1. radium molybdenum selenide RaMo<sub>3</sub>Se<sub>3</sub> (#176): r2SCAN+rVV10 magnetic moment 0.00 μB/formula unit
2. cobalt scandium chloride CoSc<sub>7</sub>Cl<sub>12</sub> (#148): r2SCAN+rVV10 magnetic moment 0.00 μB/formula unit
3. KBaLaTi<sub>3</sub>O<sub>9</sub> (#8): r2SCAN magnetic moment 0.00 μB/formula unit
4. magnesium zinc selenide MgZn<sub>4</sub>Se<sub>5</sub> (#156): r2SCAN magnetic moment 0.00 μB/formula unit
5. CsErTe2 (R-3m): LDA (remark: not the ground state) magnetic moment 2.82 μB/formula unit
6. gallium aluminum oxide GaAlO<sub>3</sub> (#14): HSE06 magnetic moment 0.00 μB/formula unit
7. Mn<sub>3</sub>(AsO<sub>4</sub>)<sub>2</sub> (#14): r2SCAN+U (remark: the magnetic order is undecided) magnetic moment 5.00 μB/formula unit
8. As<sub>2</sub>TeS<sub>2</sub> (#9): optB86b-vdW magnetic moment 0.00 μB/formula unit